DFT-r2SCAN run on YSeS (space group P2_1/c, No. 14) finished: average atomic basin volume of yttrium from Bader analysis = 14.5 Å3, average atomic basin volume of selenium from Bader analysis = 23.2 Å3, average atomic basin volume of sulfur from Bader analysis = 27.1 Å3
DFT-r2SCAN run on ordered Hf0.5Ti0.5O2 (space group I4_1md, No. 109) finished: average atomic basin volume of hafnium from Bader analysis = 9.9 Å3, average atomic basin volume of titanium from Bader analysis = 7.0 Å3, average atomic basin volume of oxygen from Bader analysis = 13.0 Å3
DFT-r2SCAN run on IrRuCaSi2 (space group I-4m2, No. 119) finished: average atomic basin volume of calcium from Bader analysis = 12.7 Å3, average atomic basin volume of ruthenium from Bader analysis = 19.9 Å3, average atomic basin volume of iridium from Bader analysis = 23.8 Å3, average atomic basin volume of silicon from Bader analysis = 13.8 Å3
DFT-r2SCAN run on ZrSc5N4 (space group C2/m, No. 12) finished: average atomic basin volume of scandium from Bader analysis = 14.5 Å3, average atomic basin volume of zirconium from Bader analysis = 11.6 Å3, average atomic basin volume of nitrogen from Bader analysis = 14.4 Å3
DFT-r2SCAN run on AlPt2CaGe (space group P4/nmm, No. 129) finished: average atomic basin volume of calcium from Bader analysis = 13.3 Å3, average atomic basin volume of platinum from Bader analysis = 27.8 Å3, average atomic basin volume of aluminum from Bader analysis = 7.1 Å3, average atomic basin volume of germanium from Bader analysis = 16.4 Å3
DFT-r2SCAN run on Zn3Ag2Cu2 (space group C2/m, No. 12) finished: average atomic basin volume of copper from Bader analysis = 13.0 Å3, average atomic basin volume of silver from Bader analysis = 17.0 Å3, average atomic basin volume of zinc from Bader analysis = 12.9 Å3
DFT-r2SCAN run on AgCuSr2P2 (space group P-6m2, No. 187) finished: average atomic basin volume of strontium from Bader analysis = 18.5 Å3, average atomic basin volume of copper from Bader analysis = 18.0 Å3, average atomic basin volume of silver from Bader analysis = 22.0 Å3, average atomic basin volume of phosphorus from Bader analysis = 27.9 Å3
DFT-r2SCAN run on CuPdS2 (space group Pmna) finished: average atomic basin volume of copper from Bader analysis = 13.5 Å3, average atomic basin volume of palladium from Bader analysis = 19.4 Å3, average atomic basin volume of sulfur from Bader analysis = 20.2 Å3
DFT-r2SCAN run on CoPt2Sn4 (space group R-3m) finished: average atomic basin volume of cobalt from Bader analysis = 13.8 Å3, average atomic basin volume of platinum from Bader analysis = 23.8 Å3, average atomic basin volume of tin from Bader analysis = 20.6 Å3
DFT-r2SCAN run on Dy2SrO4 (space group Pnma, No. 62) finished: average atomic basin volume of strontium from Bader analysis = 16.3 Å3, average atomic basin volume of dysprosium from Bader analysis = 13.5 Å3, average atomic basin volume of oxygen from Bader analysis = 14.7 Å3
DFT-r2SCAN run on AlNaSiS4 (space group Cmcm, No. 63) finished: average atomic basin volume of sodium from Bader analysis = 9.5 Å3, average atomic basin volume of aluminum from Bader analysis = 5.4 Å3, average atomic basin volume of silicon from Bader analysis = 5.8 Å3, average atomic basin volume of sulfur from Bader analysis = 33.7 Å3
DFT-r2SCAN run on Ti8FeRh3 (space group P4/mmm) finished: average atomic basin volume of titanium from Bader analysis = 12.1 Å3, average atomic basin volume of iron from Bader analysis = 18.0 Å3, average atomic basin volume of rhodium from Bader analysis = 21.0 Å3
r²SCAN+rVV10 run on Cd3NaRbS4 (space group Cm, No. 8) finished: average atomic basin volume of rubidium from Bader analysis = 28.8 Å3, average atomic basin volume of sodium from Bader analysis = 10.0 Å3, average atomic basin volume of cadmium from Bader analysis = 21.3 Å3, average atomic basin volume of sulfur from Bader analysis = 33.5 Å3
r²SCAN+rVV10 run on Bi3AsTe2 (space group C2/c) finished: average atomic basin volume of bismuth from Bader analysis = 29.0 Å3, average atomic basin volume of arsenic from Bader analysis = 27.1 Å3, average atomic basin volume of tellurium from Bader analysis = 35.5 Å3
DFT-r2SCAN run on InAuP2 (space group C2/m, No. 12) finished: average atomic basin volume of gold from Bader analysis = 22.8 Å3, average atomic basin volume of indium from Bader analysis = 20.0 Å3, average atomic basin volume of phosphorus from Bader analysis = 19.7 Å3
DFT-r2SCAN run on Ag3Y2Ca (space group P4/mmm, No. 123) finished: average atomic basin volume of calcium from Bader analysis = 15.3 Å3, average atomic basin volume of yttrium from Bader analysis = 17.1 Å3, average atomic basin volume of silver from Bader analysis = 32.0 Å3
DFT-r2SCAN run on PtRh5V2 (space group Amm2, No. 38) finished: average atomic basin volume of vanadium from Bader analysis = 9.0 Å3, average atomic basin volume of rhodium from Bader analysis = 14.8 Å3, average atomic basin volume of platinum from Bader analysis = 16.9 Å3
r²SCAN+U+rVV10 run on VBrCl3 (space group P2_1/m, No. 11) finished: average atomic basin volume of vanadium from Bader analysis = 10.0 Å3, average atomic basin volume of bromine from Bader analysis = 37.7 Å3, average atomic basin volume of chlorine from Bader analysis = 33.4 Å3
r²SCAN+rVV10 run on C12H24S4 (space group P2_1, No. 4) finished: average atomic basin volume of carbon from Bader analysis = 8.6 Å3, average atomic basin volume of hydrogen from Bader analysis = 6.6 Å3, average atomic basin volume of sulfur from Bader analysis = 26.8 Å3
DFT-r2SCAN run on Sr8CuAu2 (space group C2/m) finished: average atomic basin volume of strontium from Bader analysis = 34.6 Å3, average atomic basin volume of copper from Bader analysis = 63.5 Å3, average atomic basin volume of gold from Bader analysis = 64.3 Å3
DFT-r2SCAN run on GaRhNi6 (space group C2/m, No. 12) finished: average atomic basin volume of nickel from Bader analysis = 10.8 Å3, average atomic basin volume of rhodium from Bader analysis = 14.3 Å3, average atomic basin volume of gallium from Bader analysis = 11.2 Å3
DFT-r2SCAN run on Sc3IrAg2 (space group Cmmm) finished: average atomic basin volume of scandium from Bader analysis = 11.1 Å3, average atomic basin volume of iridium from Bader analysis = 28.3 Å3, average atomic basin volume of silver from Bader analysis = 25.4 Å3
DFT-r2SCAN run on Li2PaMoO6 (space group P-1) finished: average atomic basin volume of lithium from Bader analysis = 3.0 Å3, average atomic basin volume of protactinium from Bader analysis = 16.0 Å3, average atomic basin volume of molybdenum from Bader analysis = 9.3 Å3, average atomic basin volume of oxygen from Bader analysis = 14.2 Å3
DFT-r2SCAN run on Rh2KAs2 (space group I4/mmm, No. 139) finished: average atomic basin volume of potassium from Bader analysis = 20.6 Å3, average atomic basin volume of rhodium from Bader analysis = 18.6 Å3, average atomic basin volume of arsenic from Bader analysis = 24.7 Å3